Simulation summary

## Ga2Nd2Sb (R-3m, #166)
r²SCAN results
remark: 4f moments left out
net moment per formula unit: 0.00 μB

## ThAl4C4 (I4/m)
r2SCAN+rVV10 results
total spin moment: 0.00 μB/formula unit

## Ta2Zn2Ni2O9 (P-3c1, #165)
r²SCAN results
net magnetic moment: 0.00 μB/formula unit

## MnZnAg2F7 (Imma, #74)
PBE+U results
remark: another spin order may be lower
net moment per formula unit: 4.00 μB

## CuAuGa2O4 (P-6m2)
r²SCAN results
magnetic moment: 0.00 μB per formula unit

## NbCo (Pnma)
r²SCAN results
magnetic moment: 0.00 μB per formula unit

## NbIrSn (Pnma)
r²SCAN results
magnetic moment per formula unit: 0.00 μB

## CoNiCu2 (P3m1)
GGA-PBE results
remark: another spin order may be lower
net moment per formula unit: 2.14 μB

## Ga2MgGeN4 (R-3, #148)
r²SCAN results
net moment: 0.00 μB/formula unit

## Re2O4Cl5 (P1, #1)
r2SCAN+rVV10 results
total magnetic moment per formula unit: 1.00 μB

## SnBa8O6 (I4/mmm, #139)
r²SCAN results
total magnetic moment per formula unit: 0.00 Bohr magnetons

## BiLi2Na (Fm-3m, #225)
r2SCAN+rVV10 results
magnetic moment: 0.00 μB per formula unit

## InNiAuMn (F-43m, #216)
vdW-DF results
remark: another spin order may be lower
total spin moment per formula unit: 4.00 μB

## Cs2MnF6 (Fm-3m)
r2SCAN+rVV10 results
remark: the magnetic order is undecided
total spin moment: 3.00 μB per formula unit

## Co4NbTa (R-3m, #166)
r²SCAN results
remark: another spin order may be lower
magnetic moment: 6.18 μB/formula unit

## CrMgO4 (C2/m, #12)
r²SCAN results
total spin moment per formula unit: 0.00 μB